First-principles data

r2SCAN meta-GGA run on Zr2TiGa2 (No. 127) finished: principal component of the electric field gradient at the zirconium site = 2.95 ×10²¹ V/m², Zr quadrupolar asymmetry parameter ηQ = 0.72, size of the Zr NMR quadrupolar coupling CQ = 12.5 MHz, highest nuclear quadrupole resonance frequency of zirconium = 3.48 MHz, principal component of the electric field gradient at the titanium site = 2.14 ×10²¹ V/m², Ti quadrupolar asymmetry parameter ηQ = 0.00